First-principles data

| compound | symmetry | functional | formation energy from the elements [eV/atom] |
|---|---|---|---|
| hexagonal NdIr3B2 | #191 | r2SCAN | -0.71 |
| tetragonal BaAg2S2 | #141 | r2SCAN+rVV10 | -1.05 |
| orthorhombic Al2In2AsBi3 | #25 | HSE06 | -0.13 |
| monoclinic CuH2P2O7 | #15 | r2SCAN+rVV10 | -1.78 |
| cubic RhRu | #221 | PBEsol | 0.56 |
| monoclinic NbNi3Al4 | #6 | r2SCAN+rVV10 | -0.42 |
| tetragonal Sc3Pd2Zn | #123 | vdW-DF3-opt1 | -0.77 |
| trigonal Ga4Al2AsSb5 | #156 | LDA | -0.14 |
| cubic Li13P4N10Br3 | #225 | HSE06 | -1.01 |
| orthorhombic ZnPbHg2SeTe3 | #25 | r2SCAN | -0.30 |
| orthorhombic CsCuNiF5 | #74 | r2SCAN+U | -2.35 |
| tetragonal Mn2CoGe | #119 | r2SCAN | -0.15 |